formula & space group & method & result \\
\hline
Al2Ge & P63/mmc & rVV10 & volume of the unit cell (Z = 2) 139.8 Å³; volume per atom 23.30 Å³ \\
RbNaMg2As2 & P4mm & hybrid DFT (HSE06) & unit-cell volume 163.1 Å³; number of atoms in the cell 6 \\
CuPt-type Ga2SbAs & - & DFT (PBE) & unit cell volume (hexagonal axes) 322.3 Å³; number of formula units Z 3 \\
ordered Mg0.75Zn0.25O & Pmm2 & SevenNet-l3i5 (machine-learned potential) & conventional cell volume 92.01 Å³; number of atoms in the cell 8 \\
KLiTiF6 & P312 & DFT (r2SCAN) & cell volume 132.8 Å³; number of atoms in the cell 9 \\
CuC6F5 & Cmcm & PET-MAD-S 1.6+D3(BJ) (machine-learned potential) & unit cell volume (Z = 4) 581.0 Å³ \\
LaBiAl2O6 & I-42m & DFT (PBEsol) & volume of the unit cell 214.7 Å³; number of atoms in the cell 20 \\
MgTi3C & Pm-3m & MS-PBEl & unit cell volume 77.54 Å³; number of formula units Z 1 \\
InAl3Sb2As2 & R3m & WC & conventional cell volume (hexagonal axes) 666.6 Å³; number of formula units Z 3; volume per atom 27.78 Å³ \\
InNb5Te3 & Cm & r2SCAN+rVV10 & cell volume (18 atoms) 385.4 Å³; volume per atom 21.41 Å³ \\
LaAuInGa2 & Imm2 & DFT (PBEsol) & unit-cell volume (10 atoms) 216.6 Å³ \\
FeAg4Pd2Cu2 & Cm & EAM (force field) & volume of the unit cell 269.4 Å³; number of formula units Z 2; volume per atom 14.96 Å³ \\
HfZr4N5 & I4/m & PET-OMat-S (machine-learned potential) & conventional cell volume 240.8 Å³; number of atoms in the cell 20; volume per atom 12.04 Å³ \\
NaLuO2 & I41/amd & DFT (PBEsol) & unit cell volume (Z = 4) 203.0 Å³ \\
NiScRhO5 & P21/c & r2SCAN+U & unit cell volume (Z = 8) 640.0 Å³; volume per atom 10.00 Å³ \\
La2TiZnBiAsO2 & I212121 & SevenNet-l3i5 (machine-learned potential) & unit cell volume 688.2 Å³; number of formula units Z 4 \\
Sc2CuIn & P4/mmm & PET-MAD-S 1.6 (machine-learned potential) & volume of the unit cell (Z = 1) 78.10 Å³ \\
CdSnMoO6 & P312 & DFT (PBE) & conventional cell volume (Z = 1) 119.5 Å³ \\
BaSrPt2Sn6 & Amm2 & hybrid DFT (HSE06) & volume of the conventional unit cell 530.8 Å³; number of formula units Z 2; volume per atom 26.54 Å³ \\
La2CCl2 & P-3m1 & PET-OMat-S+D3(BJ) (machine-learned potential) & cell volume 127.7 Å³; number of formula units Z 1 \\
CsCl-type YAu & - & MACE-MPA-0 (machine-learned potential) & volume of the conventional unit cell 47.00 Å³; number of atoms in the cell 2 \\
ZrMnRh2 & Fm-3m & DFT (r2SCAN) & volume of the unit cell 254.2 Å³; number of atoms in the cell 16; volume per atom 15.89 Å³ \\
BaAlGeH & P3m1 & hybrid DFT (HSE06) & volume of the conventional unit cell (Z = 1) 85.52 Å³; volume per atom 21.38 Å³ \\
CuNiCrO4 & Imma & r2SCAN+U & cell volume V (28 atoms) 279.7 Å³ \\